Simulation summary

r²SCAN+rVV10 run on a-Si₀.₇₈B₀.₂₂O₁.₃₅₁N₀.₃₅₉ (remark: a learned potential made the glass; the cells have voids) finished: high-frequency dielectric constant = 2.47, static dielectric constant (electronic + ionic) = 4.49
HSE06+BSE run on tetragonal CHN in #107 finished: lowest direct exciton binding energy = 4.712 eV, lowest bright exciton energy = 5.002 eV, n(589 nm) with excitonic effects = 1.597
DFT-r2SCAN run on Ba₂Cu₂Ga in #71 finished: Ga 4p electron count per atom (filled states) = 3.2, normalized first moment of the occupied Ga 4p projected density of states about EF = -1.96 eV
r²SCAN+rVV10 run on a-Si₀.₅₆Al₀.₂₃B₀.₂₁O₀.₈₉N₀.₅₉₃ (remark: a learned potential made the glass) finished: high-frequency dielectric constant = 3.04, static dielectric constant (electronic + ionic) = 6.45
DFT-r2SCAN run on Sr3In4O9 in R32 finished: ρ = 6.091 g/cm^3, average nearest-neighbour interatomic distance = 2.216 Å, a-axis length = 5.801 Å, c-axis length = 24.30 Å, average Sr-site bond length (first coordination sphere) = 2.547 Å
r²SCAN+rVV10 run on TlAgZrCl₆ in #163 finished: energy separation between the two highest valence bands = 0.03 eV
G0W0@HSE06 with spin-orbit coupling run on HgCdTe₂ in #65, start: HSE06 finished: G₀W₀ margin of the topological class = 0.76 eV, E_inv (G0W0, negative for inverted bands) = 0.76 eV
DFT-r2SCAN run on Mg₁₃Rh in #12 finished: number of interstitial electrons per formula unit = 0.79